First-principles data

At the DFT (r2SCAN) level, intermetallic Fe4CoAl2 (No. 166) shows a net magnetic moment of 10.78 μB/formula unit.

According to PBE+D3(BJ), Mo3ReS7Se (No. 156) has a magnetic moment per formula unit of 0.46 μB.

According to DFT (r2SCAN), CePtSbH (P3m1) has a total magnetic moment of 0.00 μB per formula unit.

At the r2SCAN+rVV10 level, Fe3Ni3Zn2C2 (iron nickel zinc carbide) (No. 69) (remark: another spin order may be lower) shows a magnetic moment of 6.97 μB/formula unit.

According to DFT (r2SCAN), Cs2SrZn3F12 (cesium strontium zinc fluoride) (No. 166) has a net moment per formula unit of 2.00 μB.

According to hybrid DFT (HSE06), Ag2CoAu9 (C2/m) (remark: another spin order may be lower) has a magnetic moment of 2.08 μB/formula unit.

At the SCAN level, CdCo2Ge (cadmium cobalt germanide) (No. 225) (remark: another spin order may be lower) shows a total magnetic moment of 1.89 μB/formula unit.

According to DFT (r2SCAN), Ti3AuGa2 (P4/mmm) has a magnetic moment per formula unit of 0.00 μB.

At the DFT (r2SCAN) level, Ba4Nb5O11 (barium niobium oxide) (No. 123) shows a magnetic moment of 0.00 μB/formula unit.

According to DFT (r2SCAN), AgIrF7 (silver iridium fluoride) (No. 12) (remark: the magnetic order is undecided) has a total spin moment of 2.00 μB/formula unit.

At the r2SCAN+D4 level, P4O6 (Fd-3m) shows a magnetic moment of 0.00 μB per formula unit.

At the DFT (r2SCAN) level, Na3Mn4Sb4 (sodium manganese antimonide) (No. 99) shows a magnetic moment of 0.00 μB/formula unit.

According to hybrid DFT (HSE06), Ba2TiO4 (I4/mmm) has a total magnetic moment of 0.00 μB per formula unit.

According to DFT (PBEsol), CoPt7 (Fm-3m) has a total magnetic moment per formula unit of 3.36 μB.

According to DFT (r2SCAN), Na3LaMg6As6 (sodium lanthanum magnesium arsenide) (No. 148) has a magnetic moment per formula unit of 0.00 μB.

At the PBE+U level, YW2VO8 (P2/c) shows a net magnetisation per formula unit of 4.00 μB.